| compound | symmetry | functional | result |
|---|---|---|---|
| Ag5SbSe4 | Cmc2_1, No. 36 | r2SCAN + spin-orbit coupling | spin-splitting energy ΔE (VB) 13 meV; coefficient α of the SOC-induced valence-band spin splitting 0.24 eV Å; conduction-band spin splitting 0.00 meV; spin-splitting strength α in the conduction band 0.19 eV Å |
| CaGa2SnO6 | R3, No. 146 | r2SCAN + spin-orbit coupling | spin-splitting energy ΔE (VB) 6 meV; conduction-band spin splitting 0.00 meV |
| SrSnV2O8 | C2/c, No. 15 | r2SCAN + spin-orbit coupling | spin-splitting energy ΔE (VB) 0.00 meV; coefficient α of the SOC-induced valence-band spin splitting 0.00 eV Å; conduction-band spin splitting 0.00 meV; spin-splitting strength α in the conduction band 0.00 eV Å |
| C16H14Cu2I2N4S2 | P21/c | r2SCAN + spin-orbit coupling | spin-splitting energy ΔE (VB) 0.00 meV; coefficient α of the SOC-induced valence-band spin splitting 0.00 eV Å; conduction-band spin splitting 0.00 meV; spin-splitting strength α in the conduction band 0.00 eV Å |
| BaCd(SeO3)2 | Pnma, No. 62 | r2SCAN + spin-orbit coupling | spin-splitting energy ΔE (VB) 0.00 meV; coefficient α of the SOC-induced valence-band spin splitting 0.00 eV Å; conduction-band spin splitting 0.00 meV; spin-splitting strength α in the conduction band 0.00 eV Å |
| C7H10N2O2 | P-1, No. 2 | r2SCAN + spin-orbit coupling | spin-splitting energy ΔE (VB) 0.00 meV; coefficient α of the SOC-induced valence-band spin splitting 0.00 eV Å; conduction-band spin splitting 0.00 meV; spin-splitting strength α in the conduction band 0.00 eV Å |
| ZnInF5 | C2/c, No. 15 | r2SCAN + spin-orbit coupling | spin-splitting energy ΔE (VB) 0.00 meV; coefficient α of the SOC-induced valence-band spin splitting 0.00 eV Å; conduction-band spin splitting 0.00 meV; spin-splitting strength α in the conduction band 0.00 eV Å |
| LaZnAsSe | R-3m, No. 166 | r2SCAN + spin-orbit coupling | spin-splitting energy ΔE (VB) 0.00 meV; coefficient α of the SOC-induced valence-band spin splitting 0.00 eV Å; conduction-band spin splitting 0.00 meV; spin-splitting strength α in the conduction band 0.00 eV Å |
| arcanite (K2SO4) | - | r2SCAN + spin-orbit coupling | spin-splitting energy ΔE (VB) 0.00 meV; coefficient α of the SOC-induced valence-band spin splitting 0.00 eV Å; conduction-band spin splitting 0.00 meV; spin-splitting strength α in the conduction band 0.00 eV Å |
| C20H20CdN2O8 | P-1, No. 2 | r2SCAN + spin-orbit coupling | spin-splitting energy ΔE (VB) 0.00 meV; coefficient α of the SOC-induced valence-band spin splitting 0.00 eV Å; conduction-band spin splitting 0.00 meV; spin-splitting strength α in the conduction band 0.00 eV Å |
| Bi4MgTe7 | P-3m1 | r2SCAN + spin-orbit coupling | spin-splitting energy ΔE (VB) 0.00 meV; coefficient α of the SOC-induced valence-band spin splitting 0.00 eV Å; conduction-band spin splitting 0.00 meV; spin-splitting strength α in the conduction band 0.00 eV Å |
| ordered AgGa0.5Al0.5O2 | I-4, No. 82 | r2SCAN + spin-orbit coupling | spin-splitting energy ΔE (VB) 34 meV; conduction-band spin splitting 0.00 meV |
| TlCeS2Cl | P21/m | r2SCAN + spin-orbit coupling | spin-splitting energy ΔE (VB) 0.00 meV; coefficient α of the SOC-induced valence-band spin splitting 0.00 eV Å; conduction-band spin splitting 0.00 meV; spin-splitting strength α in the conduction band 0.00 eV Å |
| C3H2AgN3O2 | P2_1/c, No. 14 | r2SCAN + spin-orbit coupling | spin-splitting energy ΔE (VB) 0.00 meV; coefficient α of the SOC-induced valence-band spin splitting 0.00 eV Å; conduction-band spin splitting 0.00 meV; spin-splitting strength α in the conduction band 0.00 eV Å |
| Na2Hg2OsO6 | C2/m, No. 12 | r2SCAN + spin-orbit coupling | spin-splitting energy ΔE (VB) 0.00 meV; coefficient α of the SOC-induced valence-band spin splitting 0.00 eV Å; conduction-band spin splitting 0.00 meV; spin-splitting strength α in the conduction band 0.00 eV Å |
| CsBaAsS4 | Pnma, No. 62 | r2SCAN + spin-orbit coupling | spin-splitting energy ΔE (VB) 0.00 meV; coefficient α of the SOC-induced valence-band spin splitting 0.00 eV Å; conduction-band spin splitting 0.00 meV; spin-splitting strength α in the conduction band 0.00 eV Å |
| C15H15N5O2 | P-1, No. 2 | r2SCAN + spin-orbit coupling | spin-splitting energy ΔE (VB) 0.00 meV; coefficient α of the SOC-induced valence-band spin splitting 0.00 eV Å; conduction-band spin splitting 0.00 meV; spin-splitting strength α in the conduction band 0.00 eV Å |
| P2S5 | C2/c, No. 15 | r2SCAN + spin-orbit coupling | spin-splitting energy ΔE (VB) 0.00 meV; coefficient α of the SOC-induced valence-band spin splitting 0.00 eV Å; conduction-band spin splitting 0.00 meV; spin-splitting strength α in the conduction band 0.00 eV Å |
| BiKrF7 | P2_1/c, No. 14 | r2SCAN + spin-orbit coupling | spin-splitting energy ΔE (VB) 0.00 meV; coefficient α of the SOC-induced valence-band spin splitting 0.00 eV Å; conduction-band spin splitting 0.00 meV; spin-splitting strength α in the conduction band 0.00 eV Å |
| Tl2BaO2 | R-3m, No. 166 | r2SCAN + spin-orbit coupling | spin-splitting energy ΔE (VB) 0.00 meV; coefficient α of the SOC-induced valence-band spin splitting 0.00 eV Å; conduction-band spin splitting 0.00 meV; spin-splitting strength α in the conduction band 0.00 eV Å |
| Rb2CdAsH | P21/m | r2SCAN + spin-orbit coupling | spin-splitting energy ΔE (VB) 0.00 meV; coefficient α of the SOC-induced valence-band spin splitting 0.00 eV Å; conduction-band spin splitting 0.00 meV; spin-splitting strength α in the conduction band 0.00 eV Å |
| Rb2SeOF4 | Cmcm, No. 63 | r2SCAN + spin-orbit coupling | spin-splitting energy ΔE (VB) 0.00 meV; coefficient α of the SOC-induced valence-band spin splitting 0.00 eV Å; conduction-band spin splitting 0.00 meV; spin-splitting strength α in the conduction band 0.00 eV Å |
| Na2PdF6 | P321, No. 150 | r2SCAN + spin-orbit coupling | spin-splitting energy ΔE (VB) 4 meV; conduction-band spin splitting 0.00 meV |
| Li6Ac2O5(O2) | P-1, No. 2 | r2SCAN + spin-orbit coupling | spin-splitting energy ΔE (VB) 0.00 meV; coefficient α of the SOC-induced valence-band spin splitting 0.00 eV Å; conduction-band spin splitting 0.00 meV; spin-splitting strength α in the conduction band 0.00 eV Å |
| CaCd3Br8 | R-3m, No. 166 | r2SCAN + spin-orbit coupling | spin-splitting energy ΔE (VB) 0.00 meV; coefficient α of the SOC-induced valence-band spin splitting 0.00 eV Å; conduction-band spin splitting 0.00 meV; spin-splitting strength α in the conduction band 0.00 eV Å |
| C4H6CdN8S2 | P2_1/c, No. 14 | r2SCAN + spin-orbit coupling | spin-splitting energy ΔE (VB) 0.00 meV; coefficient α of the SOC-induced valence-band spin splitting 0.00 eV Å; conduction-band spin splitting 0.00 meV; spin-splitting strength α in the conduction band 0.00 eV Å |
| C9H14N2O2S | P-1 | r2SCAN + spin-orbit coupling | spin-splitting energy ΔE (VB) 0.00 meV; coefficient α of the SOC-induced valence-band spin splitting 0.00 eV Å; conduction-band spin splitting 0.00 meV; spin-splitting strength α in the conduction band 0.00 eV Å |
| Al3RhS6 | R-3 | r2SCAN + spin-orbit coupling | spin-splitting energy ΔE (VB) 0.00 meV; coefficient α of the SOC-induced valence-band spin splitting 0.00 eV Å; conduction-band spin splitting 0.00 meV; spin-splitting strength α in the conduction band 0.00 eV Å |
| TiOSCl6 | P-1, No. 2 | r2SCAN + spin-orbit coupling | spin-splitting energy ΔE (VB) 0.00 meV; coefficient α of the SOC-induced valence-band spin splitting 0.00 eV Å; conduction-band spin splitting 0.00 meV; spin-splitting strength α in the conduction band 0.00 eV Å |
| cotunnite-type SnCl2 | - | r2SCAN + spin-orbit coupling | spin-splitting energy ΔE (VB) 0.00 meV; coefficient α of the SOC-induced valence-band spin splitting 0.00 eV Å; conduction-band spin splitting 0.00 meV; spin-splitting strength α in the conduction band 0.00 eV Å |
| AcHBr2 | P6_3/mmc, No. 194 | r2SCAN + spin-orbit coupling | spin-splitting energy ΔE (VB) 0.00 meV; coefficient α of the SOC-induced valence-band spin splitting 0.00 eV Å; conduction-band spin splitting 0.00 meV; spin-splitting strength α in the conduction band 0.00 eV Å |
| RhV3O9 | C2/c, No. 15 | r2SCAN + spin-orbit coupling | spin-splitting energy ΔE (VB) 0.00 meV; coefficient α of the SOC-induced valence-band spin splitting 0.00 eV Å; conduction-band spin splitting 0.00 meV; spin-splitting strength α in the conduction band 0.00 eV Å |